DFT-r2SCAN run on wurtzite GaN (P63mc), P–C defect pair (P_{N}–C_{Ga}) (remark: C_Ga–P_N(+5) may not be converged; C_Ga–P_N(+1) can rearrange into a lower defect; C_Ga–P_N can rearrange into a lower defect) finished: E(+5/+1) - E_VBM = -0.21 eV
r2SCAN+rVV10 run on AgHIBr (R3m) finished: ab-plane effective electron mass = 0.36 m_e, electron effective mass along the c axis = 0.24 m_e
r2SCAN+rVV10 run on AlInSr2Te5 (Cmc21) finished: E_form = -1.15 eV atom⁻¹
r2SCAN with HSE06 band edges run on La4Al2O9 (P21/c), Zr on La's site, site 4e at 0.47 0.58 0.19 finished: ZPL for capture of a valence-band hole (initial charge state 0) = 5.11 eV, Franck–Condon shift for hole capture at charge 0 = 1.24 eV, average vibrational quantum for hole capture by a center of charge 0 = 59 meV, Huang–Rhys factor S (lower bound, hole capture, q = 0) = 20.8, classical energy barrier for hole capture by multiphonon emission at charge 0 = 3.04 eV, PL peak position for radiative hole capture by the 0 charge state = 3.88 eV
DFT-r2SCAN run on PdSc6Sb2 (P-62m) finished: net spin moment = 0.50 μ_B/atom
DFT-r2SCAN run on Ti2Sc2Ge2N (I4/mmm) finished: 4p-projected electron count per Ge site in the occupied bands = 3.3, occupied Ge 4p band center relative to the Fermi level = -2.72 eV, 2p-projected electron count per N site in the occupied bands = 4.1, occupied N 2p band center relative to the Fermi level = -5.34 eV
r2SCAN+rVV10 run on FrAs2Se4 (P-1) finished: ⟨V_Bader⟩(Fr) = 38.8 Å³, ⟨V_Bader⟩(As) = 22.3 Å³, ⟨V_Bader⟩(Se) = 31.3 Å³
DFT-r2SCAN run on Bi2LaNa2Cs (Pbcm) finished: ρ = 4.84 g/cm^3, crystal binding energy relative to isolated atoms = 2.61 eV atom⁻¹
r2SCAN+rVV10 run on AuRb5O2Se (P4/mmm) finished: effective hole mass parallel to the ab plane = 2.0 m_e, c-axis hole mass mh,c = 10 m_e
DFT-HSE06 run on Cu2GeO3 (Cm), ISPIN = 1 finished: calculated Eg (direct) = 1.88 eV, ρ = 6.24 g/cm^3
r2SCAN+rVV10 run on PuPbK2S4 (P2/m) finished: electron DOS effective mass = 6.0 m_e, effective density of states for electrons at T = 300 K = 3.7e+20 cm^-3, gap to the next-higher conduction band in the same spin channel = 0.06 eV, hole mass = 1.0 m_e, hole density-of-states effective mass = 1.3 m_e, effective valence band density of states (300 K) = 3.5e+19 cm^-3
DFT-PBEsol run on Li6NCl3 (P-3m1) finished: mean atomic volume = 13.9 Å3/atom
r2SCAN with HSE06 band edges run on high-pressure clinoenstatite (MgSiO3), antisite Mg on the Si sublattice finished: number of singly occupied orbitals in the +2 charge state = 0.00, number of singly occupied orbitals in the +1 charge state = 1, number of singly occupied orbitals in the 0 charge state = 0.00, number of singly occupied orbitals in the -1 charge state = 1, number of singly occupied orbitals in the -2 charge state = 0.00
r2SCAN+rVV10 run on C15H11NO2 (P-1) finished: electron effective mass m* = 14.00 m_e
DFT-PBEsol run on In4SiS4 (Cc) finished: unit-cell edge length a = 13.69 Å, cell length b = 10.85 Å, c lattice constant = 6.563 Å, ρ = 4.657 g/cm^3, average distance from each atom to its closest neighbor = 2.439 Å, β (conventional cell) = 115.7 degrees
r2SCAN+U run on MgSc2MoO6 (P1) finished: electron DOS effective mass = 7.3 m_e, effective density of states for electrons at T = 300 K = 4.9e+20 cm^-3, gap to the next-higher conduction band in the same spin channel = 0.86 eV, hole mass = 17 m_e, hole density-of-states effective mass = 15 m_e, effective valence band density of states (300 K) = 1.5e+21 cm^-3